intermetallic La₆IrAu₂ in P2₁/c by DFT (r2SCAN) → E_hull 41 meV per atom, atomisation energy per atom 4.80 eV atom⁻¹, D(E_F) 1.01 per eV per atom, bare Sommerfeld coefficient 21.33 mJ/(mol K²), ρ 8.01 g/cm^3, formation energy per atom including spin-orbit coupling -0.629 eV atom⁻¹
ordered Sc₀.₅Ga₀.₅N in Pna2₁ by PBEsol, harmonic, at constant volume → constant-volume heat capacity at 298 K (PBEsol, harmonic approximation) 36.8 J/(mol K)
Ba₃MnTi₂O₉ (barium manganese titanium oxide) in P6₃mc by r2SCAN+U → lattice vibrational entropy at 50 K 21 J/(mol K), lattice vibrational entropy at 100 K 80 J/(mol K), lattice vibrational entropy at 200 K 207 J/(mol K), lattice vibrational entropy at 298 K 315 J/(mol K), lattice vibrational entropy at 600 K 546 J/(mol K), lattice vibrational entropy at 1000 K 729 J/(mol K)
Zr₃Te (zirconium telluride) in I4̄ by DFT (r2SCAN) → lattice vibrational entropy at 50 K 14.8 J/(mol K), lattice vibrational entropy at 100 K 50.8 J/(mol K), lattice vibrational entropy at 200 K 107.6 J/(mol K), lattice vibrational entropy at 298 K 144.8 J/(mol K), lattice vibrational entropy at 600 K 212.8 J/(mol K), lattice vibrational entropy at 1000 K 263.6 J/(mol K)
LiFe2B2 in I4/mmm, on the lattice of MgFe2B2 by PBEsol+DMFT → electronic specific heat coefficient C_el/T 29.440 mJ/(mol K²)
Zr₂BS in R3̄m by DFT (r2SCAN) → E_hull 23 meV per atom, atomisation energy per atom 6.49 eV atom⁻¹, D(E_F) 0.31 per eV per atom, bare Sommerfeld coefficient 2.92 mJ/(mol K²), ρ 5.68 g/cm^3
Ti3TaTl2C2 in P3m1, at 6 GPa by PBEsol+DMFT → electronic specific heat coefficient C_el/T 7.008 mJ/(mol K²)
BaNi(PO₄)₂ in P3̄ by r2SCAN+U → lattice vibrational entropy at 50 K 13 J/(mol K), lattice vibrational entropy at 100 K 49 J/(mol K), lattice vibrational entropy at 200 K 127 J/(mol K), lattice vibrational entropy at 298 K 197 J/(mol K), lattice vibrational entropy at 600 K 359 J/(mol K), lattice vibrational entropy at 1000 K 498 J/(mol K)
Ba3SrTe4 in Cmmm by r2SCAN+rVV10 → constant-volume heat capacity (Cv, 50 K) 123.2 J/(mol K), constant-volume heat capacity (Cv, 100 K) 175.2 J/(mol K), constant-volume heat capacity (Cv, 200 K) 192.8 J/(mol K), constant-volume heat capacity (Cv, 298 K) 196.8 J/(mol K), constant-volume heat capacity (Cv, 600 K) 198.4 J/(mol K), constant-volume heat capacity (Cv, 1000 K) 199.2 J/(mol K)
SrLu2O4 in Fd-3m by DFT (r2SCAN) → lattice vibrational entropy at 50 K 14.7 J/(mol K), lattice vibrational entropy at 100 K 47.6 J/(mol K), lattice vibrational entropy at 200 K 113.4 J/(mol K), lattice vibrational entropy at 298 K 166.6 J/(mol K), lattice vibrational entropy at 600 K 277.2 J/(mol K), lattice vibrational entropy at 1000 K 363.3 J/(mol K)
Co₉Si₄B₂ in I4̄2m by DFT (r2SCAN) → E_hull 0.0 meV per atom, atomisation energy per atom 5.25 eV atom⁻¹, D(E_F) 0.28 per eV per atom, bare Sommerfeld coefficient 9.8 mJ/(mol K²), ρ 7.39 g/cm^3
intermetallic SrFe₂In₃ in Cmcm by DFT (r2SCAN) → E_hull 249 meV per atom, atomisation energy per atom 3.13 eV atom⁻¹, D(E_F) 0.50 per eV per atom, bare Sommerfeld coefficient 7.14 mJ/(mol K²), ρ 6.59 g/cm^3